Simulation summary

Mobile holes (h⁺) in Ba$_{5}$Cd$_{2}$Sb$_{4}$O$_{2}$ (C2/m) was studied in r2SCAN+SOC (remark: The undoped crystal's own electrons and holes change the coefficient by 10 μV/K or more up to 10¹⁸ per cm³ at 300 K, up to 10²⁰ at 600 K and up to 10²⁰ at 900 K, and the second set's often at heavier doping and lower temperature too. Those values, of which some even have their sign reversed, hang on the gap, and on giving electrons and holes the same relaxation time. r2SCAN usually makes a gap too narrow. HSE06 gives these bands a gap of 0.37 eV), where its maximum S²σ/τ at room temperature equals 4.7 ×10¹⁰ W/(m K² s), its maximum S²σ/τ at 600 K equals 8.8 ×10¹⁰ W/(m K² s) and its maximum S²σ/τ at 900 K equals 12 ×10¹⁰ W/(m K² s).
Within r2SCAN+SOC, mobile holes (h⁺) in In$_{7}$GaP$_{8}$ (F$\bar{4}$3m) (remark: The undoped crystal's own electrons and holes change the coefficient by 10 μV/K or more up to 10¹⁸ per cm³ at 900 K, and the second set's often at heavier doping and lower temperature too. Those values hang on the gap, and on giving electrons and holes the same relaxation time. r2SCAN usually makes a gap too narrow. HSE06 gives these bands a gap of 1.42 eV) is found to have a maximum S²σ/τ at room temperature of 14 ×10¹⁰ W/(m K² s), a maximum S²σ/τ at 600 K of 42 ×10¹⁰ W/(m K² s) and a maximum S²σ/τ at 900 K of 70 ×10¹⁰ W/(m K² s).
Within HSE06+SOC, electrons in Cd4Te3Se (P-43m) is found to have a maximum S²σ/τ at room temperature of 1.2 ×10¹⁰ W/(m K² s), a maximum S²σ/τ at 600 K of 3.4 ×10¹⁰ W/(m K² s) and a maximum S²σ/τ at 900 K of 6.1 ×10¹⁰ W/(m K² s).
Within HSE06+SOC, mobile electrons in SiNF (Pmn2$_{1}$) is found to have a maximum S²σ/τ at room temperature of 17 ×10¹⁰ W/(m K² s), a maximum S²σ/τ at 600 K of 41 ×10¹⁰ W/(m K² s) and a maximum S²σ/τ at 900 K of 61 ×10¹⁰ W/(m K² s).
Within HSE06+SOC, holes in KSrNb2O6F (Immm) is found to have a maximum S²σ/τ at room temperature of 9.0 ×10¹⁰ W/(m K² s), a maximum S²σ/τ at 600 K of 20 ×10¹⁰ W/(m K² s) and a maximum S²σ/τ at 900 K of 32 ×10¹⁰ W/(m K² s).
Within HSE06+SOC, mobile electrons in Be$_{2}$SiO$_{4}$ (R$\bar{3}$) is found to have a maximum S²σ/τ at room temperature of 2.9 ×10¹⁰ W/(m K² s), a maximum S²σ/τ at 600 K of 8.2 ×10¹⁰ W/(m K² s) and a maximum S²σ/τ at 900 K of 15 ×10¹⁰ W/(m K² s).
Within HSE06+SOC, mobile electrons in Li$_{2}$CN$_{2}$ (I4/mmm) is found to have a maximum S²σ/τ at room temperature of 4.8 ×10¹⁰ W/(m K² s), a maximum S²σ/τ at 600 K of 16 ×10¹⁰ W/(m K² s) and a maximum S²σ/τ at 900 K of 30 ×10¹⁰ W/(m K² s).
Within HSE06+SOC, mobile holes (h⁺) in CaSi$_{2}$O$_{5}$ (P$\bar{1}$) is found to have a maximum S²σ/τ at room temperature of 8.2 ×10¹⁰ W/(m K² s), a maximum S²σ/τ at 600 K of 11 ×10¹⁰ W/(m K² s) and a maximum S²σ/τ at 900 K of 13 ×10¹⁰ W/(m K² s).
Within r2SCAN+SOC, mobile electrons in Ba$_{2}$CaO$_{3}$ (P$\bar{3}$m1) is found to have a maximum S²σ/τ at room temperature of 11 ×10¹⁰ W/(m K² s), a maximum S²σ/τ at 600 K of 30 ×10¹⁰ W/(m K² s) and a maximum S²σ/τ at 900 K of 52 ×10¹⁰ W/(m K² s).
Within r2SCAN+SOC, mobile holes (h⁺) in perovskite SrHfS$_{3}$ (Pnma) is found to have a max. power factor/τ (Seebeck magnitude ≥ 100 μV/K, T = 300 K) of 4.7 ×10¹⁰ W/(m K² s).
Mobile electrons in BiAlTeO$_{6}$ (P$\bar{3}$1c) was studied in HSE06+SOC, where its maximum S²σ/τ at 600 K equals 18 ×10¹⁰ W/(m K² s) and its maximum S²σ/τ at 900 K equals 25 ×10¹⁰ W/(m K² s).
Mobile holes (h⁺) in AlGeO$_{3}$ (P$\bar{3}$1m) was studied in r2SCAN+SOC, where its maximum S²σ/τ at room temperature equals 8.8 ×10¹⁰ W/(m K² s), its maximum S²σ/τ at 600 K equals 29 ×10¹⁰ W/(m K² s) and its maximum S²σ/τ at 900 K equals 47 ×10¹⁰ W/(m K² s).
Within HSE06+SOC, mobile electrons in defect chalcopyrite ZnIn$_{2}$Se$_{4}$ is found to have a maximum S²σ/τ at room temperature of 1.6 ×10¹⁰ W/(m K² s), a maximum S²σ/τ at 600 K of 4.2 ×10¹⁰ W/(m K² s) and a maximum S²σ/τ at 900 K of 7.6 ×10¹⁰ W/(m K² s).
Within r2SCAN+SOC, mobile holes (h⁺) in Zn$_{2}$SnSiAs$_{4}$ (I$\bar{4}$2m) (remark: The undoped crystal's own electrons and holes change the coefficient by 10 μV/K or more up to 10¹⁹ per cm³ at 600 K and up to 10¹⁹ at 900 K, and the second set's often at heavier doping and lower temperature too. Those values, of which some even have their sign reversed, hang on the gap, and on giving electrons and holes the same relaxation time. r2SCAN usually makes a gap too narrow. HSE06 gives these bands a gap of 0.69 eV) is found to have a max. power factor/τ (Seebeck magnitude ≥ 100 μV/K, T = 300 K) of 7.2 ×10¹⁰ W/(m K² s) and a max. power factor/τ (Seebeck magnitude ≥ 100 μV/K, T = 600 K) of 32 ×10¹⁰ W/(m K² s).
Within r2SCAN+SOC, holes in Cd4SeS3 (R3m) is found to have a maximum S²σ/τ at room temperature of 3.3 ×10¹⁰ W/(m K² s), a maximum S²σ/τ at 600 K of 9.9 ×10¹⁰ W/(m K² s) and a maximum S²σ/τ at 900 K of 20 ×10¹⁰ W/(m K² s).
Mobile holes (h⁺) in ZnBeGe$_{2}$N$_{4}$ (I$\bar{4}$) was studied in HSE06+SOC, where its maximum S²σ/τ at room temperature equals 19 ×10¹⁰ W/(m K² s), its maximum S²σ/τ at 600 K equals 61 ×10¹⁰ W/(m K² s) and its maximum S²σ/τ at 900 K equals 100 ×10¹⁰ W/(m K² s).
Within r2SCAN+SOC, electrons in RuAl2 (Fddd) (remark: The undoped crystal's own electrons and holes change the coefficient by 10 μV/K or more up to 10¹⁹ per cm³ at 300 K, up to 10²⁰ at 600 K and up to 10²⁰ at 900 K, and the second set's often at heavier doping and lower temperature too. Those values, of which some even have their sign reversed, hang on the gap, and on giving electrons and holes the same relaxation time. HSE06 gives these bands a gap of 0.58 eV) is found to have a max. power factor/τ (Seebeck magnitude ≥ 100 μV/K, T = 300 K) of 13 ×10¹⁰ W/(m K² s).
Within HSE06+SOC, electrons in BeCdSn2As4 (I-4) is found to have a maximum S²σ/τ at room temperature of 4.0 ×10¹⁰ W/(m K² s), a maximum S²σ/τ at 600 K of 15 ×10¹⁰ W/(m K² s) and a maximum S²σ/τ at 900 K of 37 ×10¹⁰ W/(m K² s).
Within HSE06+SOC, mobile holes (h⁺) in Hf$_{7}$TiO$_{16}$ (P1) is found to have a maximum S²σ/τ at room temperature of 12 ×10¹⁰ W/(m K² s), a maximum S²σ/τ at 600 K of 24 ×10¹⁰ W/(m K² s) and a maximum S²σ/τ at 900 K of 27 ×10¹⁰ W/(m K² s).
Within r2SCAN+SOC, mobile electrons in YInS$_{2}$ (R3m) (remark: The undoped crystal's own electrons and holes change the coefficient by 10 μV/K or more up to 10¹⁸ per cm³ at 900 K, and the second set's often at heavier doping and lower temperature too. Those values hang on the gap, and on giving electrons and holes the same relaxation time. r2SCAN usually makes a gap too narrow. HSE06 gives these bands a gap of 1.46 eV) is found to have a maximum S²σ/τ at room temperature of 21 ×10¹⁰ W/(m K² s), a maximum S²σ/τ at 600 K of 50 ×10¹⁰ W/(m K² s) and a maximum S²σ/τ at 900 K of 70 ×10¹⁰ W/(m K² s).
Mobile holes (h⁺) in Sr$_{2}$SnTe$_{3}$ (Immm) was studied in r2SCAN+SOC (remark: The undoped crystal's own electrons and holes change the coefficient by 10 μV/K or more up to 10¹⁸ per cm³ at 900 K, and the second set's often at heavier doping and lower temperature too. Those values hang on the gap, and on giving electrons and holes the same relaxation time. r2SCAN usually makes a gap too narrow. HSE06 gives these bands a gap of 1.56 eV), where its maximum S²σ/τ at room temperature equals 46 ×10¹⁰ W/(m K² s), its maximum S²σ/τ at 600 K equals 68 ×10¹⁰ W/(m K² s) and its maximum S²σ/τ at 900 K equals 75 ×10¹⁰ W/(m K² s).
Holes in alpha-RbN3 (I4/mcm) was studied in r2SCAN+SOC, where its maximum S²σ/τ at room temperature equals 10 ×10¹⁰ W/(m K² s), its maximum S²σ/τ at 600 K equals 19 ×10¹⁰ W/(m K² s) and its maximum S²σ/τ at 900 K equals 21 ×10¹⁰ W/(m K² s).
Holes in MgGa4O7 (C2/c) was studied in HSE06+SOC, where its maximum S²σ/τ at room temperature equals 5.4 ×10¹⁰ W/(m K² s), its maximum S²σ/τ at 600 K equals 8.0 ×10¹⁰ W/(m K² s) and its maximum S²σ/τ at 900 K equals 9.6 ×10¹⁰ W/(m K² s).
Holes in LaCuMgSe3 (P21/m) was studied in HSE06+SOC, where its maximum S²σ/τ at room temperature equals 7.6 ×10¹⁰ W/(m K² s), its maximum S²σ/τ at 600 K equals 15 ×10¹⁰ W/(m K² s) and its maximum S²σ/τ at 900 K equals 22 ×10¹⁰ W/(m K² s).
Mobile electrons in γ-Li$_{2}$BeSiO$_{4}$ was studied in r2SCAN+SOC, where its maximum S²σ/τ at room temperature equals 3.1 ×10¹⁰ W/(m K² s), its maximum S²σ/τ at 600 K equals 8.7 ×10¹⁰ W/(m K² s) and its maximum S²σ/τ at 900 K equals 16 ×10¹⁰ W/(m K² s).
Mobile electrons in Ga$_{2}$Se$_{2}$S (Cc) was studied in r2SCAN+SOC, where its maximum S²σ/τ at room temperature equals 3.1 ×10¹⁰ W/(m K² s), its maximum S²σ/τ at 600 K equals 19 ×10¹⁰ W/(m K² s) and its maximum S²σ/τ at 900 K equals 39 ×10¹⁰ W/(m K² s).
Within r2SCAN+SOC, holes in CaBi2Se4 (R-3m) (remark: The undoped crystal's own electrons and holes change the coefficient by 10 μV/K or more up to 10¹⁸ per cm³ at 600 K and up to 10¹⁹ at 900 K, and the second set's often at heavier doping and lower temperature too. Those values, of which some even have their sign reversed, hang on the gap, and on giving electrons and holes the same relaxation time. r2SCAN usually makes a gap too narrow. HSE06 gives these bands a gap of 0.58 eV) is found to have a maximum S²σ/τ at room temperature of 2.7 ×10¹⁰ W/(m K² s).
Mobile holes (h⁺) in Rb$_{2}$U$_{3}$O$_{8}$(TeO$_{3}$)$_{2}$ (P$\bar{1}$) was studied in r2SCAN+SOC, where its maximum S²σ/τ at room temperature equals 5.5 ×10¹⁰ W/(m K² s), its maximum S²σ/τ at 600 K equals 6.7 ×10¹⁰ W/(m K² s) and its maximum S²σ/τ at 900 K equals 6.1 ×10¹⁰ W/(m K² s).
Within r2SCAN+SOC, mobile holes (h⁺) in SrHI (P4/nmm) is found to have a maximum S²σ/τ at room temperature of 4.0 ×10¹⁰ W/(m K² s), a maximum S²σ/τ at 600 K of 10 ×10¹⁰ W/(m K² s) and a maximum S²σ/τ at 900 K of 19 ×10¹⁰ W/(m K² s).
Within HSE06+SOC, mobile holes (h⁺) in Ag$_{2}$CdGeTe$_{4}$ (I$\bar{4}$) is found to have a maximum S²σ/τ at room temperature of 5.1 ×10¹⁰ W/(m K² s), a maximum S²σ/τ at 600 K of 16 ×10¹⁰ W/(m K² s) and a maximum S²σ/τ at 900 K of 30 ×10¹⁰ W/(m K² s).
Holes in Ga4Sb3As (P-43m) was studied in r2SCAN+SOC (remark: The undoped crystal's own electrons and holes change the coefficient by 10 μV/K or more up to 10¹⁹ per cm³ at 300 K, up to 10¹⁹ at 600 K and up to 10²⁰ at 900 K, and the second set's often at heavier doping and lower temperature too. Those values, of which some even have their sign reversed, hang on the overlap, and on giving electrons and holes the same relaxation time. r2SCAN can close a real gap. HSE06 gives these bands a gap of 0.27 eV), where its max. power factor/τ (Seebeck magnitude ≥ 100 μV/K, T = 300 K) equals 3.6 ×10¹⁰ W/(m K² s), its max. power factor/τ (Seebeck magnitude ≥ 100 μV/K, T = 600 K) equals 14 ×10¹⁰ W/(m K² s) and its max. power factor/τ (Seebeck magnitude ≥ 100 μV/K, T = 900 K) equals 33 ×10¹⁰ W/(m K² s).
Within r2SCAN+SOC, mobile holes (h⁺) in BiP$_{3}$O$_{9}$ (C222$_{1}$) (remark: The holes are so heavy that they may hop rather than move in bands, which the calculation assumes) is found to have a maximum S²σ/τ at room temperature of 14 ×10¹⁰ W/(m K² s), a maximum S²σ/τ at 600 K of 12 ×10¹⁰ W/(m K² s) and a maximum S²σ/τ at 900 K of 11 ×10¹⁰ W/(m K² s).